Computed values

Formula, Space group, Method, Result
Co2Fe8Si, "C2/m, no. 12", DFT-r2SCAN, spontaneous magnetization 2.25 T; Fermi-level spin polarization -31 %
Cl6CsNpTl2, "P21/c, no. 14", r²SCAN+U, spontaneous magnetization 0.13 T
C3MoY3, "Cmcm, no. 63", DFT-r2SCAN, spontaneous magnetization 0.048 T; Fermi-level spin polarization 21 %
KRu2(P2O7)2, P-1, DFT-r2SCAN, spontaneous magnetization 0.13 T; Fermi-level spin polarization -100 %
Rb3VF6, P-1, r²SCAN+U, spontaneous magnetization 0.13 T
atacamite (ClCu2H3O3), -, r²SCAN+U, spontaneous magnetization 0.062 T
Br6KLiPu, "P-31c, no. 163", r²SCAN+rVV10, spontaneous magnetization 0.16 T
Br6CrK2Sn, "P21/c, no. 14", r²SCAN+U+rVV10, spontaneous magnetization 0.15 T
Cl6PbRbV, "P312, no. 149", r²SCAN+U+rVV10, spontaneous magnetization 0.083 T
C10Eu, "Im-3, no. 204", DFT-r2SCAN, spontaneous magnetization 0.75 T; Fermi-level spin polarization 33 %
CrMoW, "P3m1, no. 156", DFT-r2SCAN, spontaneous magnetization 0.063 T; Fermi-level spin polarization -17 %
Ba3CrS5, "P63/mcm, no. 193", DFT-r2SCAN, spontaneous magnetization 0.013 T; Fermi-level spin polarization 3 %
Zr3Rh, I-42m, DFT-r2SCAN, spontaneous magnetization 0.037 T; Fermi-level spin polarization 6 %
Br4CrH, "C2/c, no. 15", r²SCAN+U+rVV10, spontaneous magnetization 0.21 T
CsO8PuS2, "P-1, no. 2", DFT-r2SCAN, spontaneous magnetization 0.28 T
Mg3NiPd2, "P4/mmm, no. 123", DFT-r2SCAN, spontaneous magnetization 0.032 T; Fermi-level spin polarization 5 %
Pd3Zn, "I4/mmm, no. 139", DFT-r2SCAN, spontaneous magnetization 0.054 T; Fermi-level spin polarization -25 %
α-B2CuO6Sr2, -, DFT-r2SCAN, spontaneous magnetization 0.086 T
Au2La6Rh, "P21/c, no. 14", DFT-r2SCAN, spontaneous magnetization 0.022 T; Fermi-level spin polarization -1 %
AlMn5Ti4, "P4/mmm, no. 123", DFT-r2SCAN, spontaneous magnetization 0.56 T; Fermi-level spin polarization -65 %
Cs2F6PdTl, "Fm-3m, no. 225", DFT-r2SCAN, spontaneous magnetization 0.059 T; Fermi-level spin polarization 100 %
FePt5, P4/mmm, DFT-r2SCAN, spontaneous magnetization 0.61 T; Fermi-level spin polarization -19 %
AlGa2Ni9, "P4/mmm, no. 123", DFT-r2SCAN, spontaneous magnetization 0.25 T; Fermi-level spin polarization -60 %
CaCsF6Zn, "C2/m, no. 12", DFT-r2SCAN, spontaneous magnetization 0.079 T; Fermi-level spin polarization -100 %